First-principles data

Formula	Functional	Remark	Refractive index (1550 nm)
melt-quenched amorphous As43Ge27Te30	r2SCAN with HSE06's shift	a learned potential made the glass	4.348
amorphous As18Sb15Ge11Se56	r2SCAN with HSE06's shift	a learned potential made the glass	2.924
melt-quenched amorphous Ge40S60	r2SCAN with HSE06's shift	a learned potential made the glass	2.443
amorphous Ge36Sb32Te32	r2SCAN with HSE06's shift	a learned potential made the glass	5.199
melt-quenched amorphous As29Se44Te27	r2SCAN with HSE06's shift	a learned potential made the glass	3.335
melt-quenched amorphous Ge8Se60Te32	r2SCAN with HSE06's shift	a learned potential made the glass	3.473
melt-quenched amorphous Ge9Se91	r2SCAN with HSE06's shift	a learned potential made the glass	2.562
melt-quenched amorphous Ga12Se53S35	r2SCAN with HSE06's shift	a learned potential made the glass	2.544
melt-quenched amorphous Sb22Ge20Se31Te27	r2SCAN with HSE06's shift	a learned potential made the glass	4.009
melt-quenched amorphous Ga17Sb15Te62Se6	r2SCAN with HSE06's shift	a learned potential made the glass	4.364
amorphous Ge27Sb25S24Se24	r2SCAN with HSE06's shift	a learned potential made the glass	3.416
melt-quenched amorphous Ge8Te66Se26	r2SCAN with HSE06's shift	a learned potential made the glass	4.273
melt-quenched amorphous Sb52S48	r2SCAN with HSE06's shift	a learned potential made the glass	3.621
melt-quenched amorphous As26Ge21Te48S5	r2SCAN with HSE06's shift	a learned potential made the glass	4.026
melt-quenched amorphous Sb26Si7Te67	r2SCAN with HSE06's shift	a learned potential made the glass	4.449
melt-quenched amorphous Sb30Ge26Se44	r2SCAN with HSE06's shift	a learned potential made the glass	4.108
amorphous Ge23Ag10Te37S30	r2SCAN with HSE06's shift	a learned potential made the glass	3.691
amorphous As21Ge21Se49S9	r2SCAN with HSE06's shift	a learned potential made the glass	2.648
melt-quenched amorphous Ge36S64	r2SCAN with HSE06's shift	a learned potential made the glass	2.190
melt-quenched amorphous Ge44Te50Se6	r2SCAN with HSE06's shift	a learned potential made the glass	4.656
melt-quenched amorphous Ge38As15Se24Te23	r2SCAN with HSE06's shift	a learned potential made the glass	3.831
melt-quenched amorphous Si21Ge8Te52Se19	r2SCAN with HSE06's shift	a learned potential made the glass	3.197